Computed values

1. Sr4SiGe3F4 (space group Pm): PET-MAD-S 1.6+D3(BJ) (machine-learned potential) unit cell volume 243.7 Å³, number of atoms in the cell 12
2. KYS2 (space group R-3m): PET-OMat-S (machine-learned potential) unit cell volume (hexagonal axes, 12 atoms) 314.2 Å³
3. LaNi2SbO6 (space group P-1): r²SCAN+U+rVV10 unit cell volume 233.0 Å³, number of atoms in the cell 20
4. La3IrO7 (space group Cmcm): HSE06 cell volume V (Z = 4) 636.0 Å³
5. K2MgS2 (space group Ibam): HSE06 conventional cell volume (Z = 4) 556.4 Å³, volume per atom 27.82 Å³
6. La2IrGe2 (space group C2/m): r2SCAN cell volume V 477.6 Å³, number of atoms in the cell 20, volume per atom 23.88 Å³
7. YCuZn5 (space group P4/mmm): r²SCAN+rVV10+SOC conventional cell volume (7 atoms) 118.6 Å³
8. ZnHgB4C2Si2 (space group Pm): PBEsol volume of the unit cell 129.1 Å³, number of formula units Z 1, volume per atom 12.91 Å³